{"compound": "tetragonal Ba2YCu3O6", "space_group": "P4/mmm", "system": "(103) surface, ending in O over O and O, from the bulk band edges", "method": "hybrid DFT (HSE06)", "surface ionization energy [eV]": 5.35}